Simulation summary

monoclinic CuInW2O8 (C2/c) (300 K) was studied in DFT-r2SCAN, where its lattice thermal conductivity within one 100 nm grain (a) equals 2.2 W/(m K), its lattice thermal conductivity within one 100 nm grain (b) equals 1.8 W/(m K) and its lattice thermal conductivity within one 100 nm grain (c) equals 3.9 W/(m K).

K2Np2PuS6 (C2/m) was studied in r2SCAN+rVV10, where its calculated whole band gap of the insulating spin equals 3.60 eV.

monoclinic InGeBi (Cm) was studied in DFT-PBEsol, where its lowest optical phonon at the zone centre (negative if imaginary) equals 32.17 cm⁻¹.

InGa2 (I4/mmm) (+2% biaxial strain in the (001) plane) was studied in DFT-HSE06 (remark: doubtful: the k-mesh, or the interpolation on it, may be too coarse), where its volume equals 22 Å³ per atom.

Nitrogen on the oxygen site (N_O) in triclinic NaPr(SeO4)2 (P-1) (Wyckoff site 2i, x = 0.27, y = 0.8, z = 0.98) was studied in DFT-HSE06 (remark: further charges may be stable; 4f levels left out), where its transition level above valence band (+3/+2) equals 1.33 eV, its transition level below conduction band (+3/+2) equals 4.45 eV, its transition level above valence band (+2/+1) equals 1.43 eV, its transition level below conduction band (+2/+1) equals 4.35 eV, its transition level above valence band (+1/0) equals 3.06 eV and its transition level below conduction band (+1/0) equals 2.72 eV.

Within DFT-r2SCAN, LiEuGe2 (Pnma) is found to have a reflectance (450 nm) of 40 %, a reflectance (550 nm) of 38 %, a reflectance (633 nm) of 37 % and a reflectance (650 nm) of 37 %.

Within r2SCAN+rVV10, amorphous Ge11Te71Se18 (remark: a learned potential made the glass) is found to have a density of 5.35 g/cm³.

hexagonal IrPd2Zn3Ga3 (P-62m) was studied in DFT-r2SCAN, where its resistivity times mean free path along worst axis equals 17.8 ×10⁻¹⁶ Ω m².

monoclinic Ag3(AsF6)Cl2 (C2/m) was studied in r2SCAN shifted to the HSE06 gap, where its onset of direct absorption at 1 per μm equals 4.33 eV, its calculated onset above band gap equals 1.04 eV, its onset of direct absorption at 10 per μm equals 5.19 eV, its direct absorption at 589 nm equals 0.00 per μm and its efficiency of an ideal solar cell 0.5 μm thick by direct absorption equals 0.2 %.

Iron on the tin site (Fe_Sn) in orthorhombic ZnSn2O5 (Cmcm) (in the growth environment that most promotes this defect) was studied in r2SCAN with HSE06 band edges (remark: further charges may be stable), where its formation energy with Fermi level at valence band top (charge +1) equals 0.00 eV, its formation energy with Fermi level at valence band top (charge 0) equals 0.92 eV and its formation energy with Fermi level at valence band top (charge -1) equals 2.56 eV.

Within r2SCAN+D3(BJ), TaZr2S5Se (P3m1) is found to have a density of states within about 0.2 eV of the Fermi level of 0.331 states/eV per atom, a shear modulus (Hill average) of 24.47 GPa, a Young's modulus (Hill average) of 62.02 GPa, an elastic constant C11 of 159.7 GPa, an elastic constant C12 of 58.50 GPa and an elastic constant C13 of 7.20 GPa.

half-Heusler TbNiSb (F-43m) was studied in DFT-HSE06, where its undoped Seebeck coefficient (300 K) equals 237 μV/K, its undoped Seebeck coefficient (600 K) equals 100 μV/K and its undoped Seebeck coefficient (900 K) equals 53 μV/K.